Calculated properties

Compound & Space group & Functional & Remark & Result \\
\hline
Sm2MnTiO6 & P21/c, monoclinic & r2SCAN+U & 4f levels left out & calculated least direct gap 2.18 eV \\
Mg6NiO8 & Fm-3m, cubic & HSE06 hybrid DFT & - & calculated least direct gap 3.57 eV; calculated band gap with spin-orbit coupling 3.18 eV \\
Li5H4F & R-3m & HSE06 hybrid DFT & - & calculated least direct gap 4.71 eV; calculated band gap with spin-orbit coupling 4.71 eV \\
ZnCoTe3O8 & C2, monoclinic & HSE06 hybrid DFT & - & calculated least direct gap 4.10 eV; calculated band gap with spin-orbit coupling 4.09 eV \\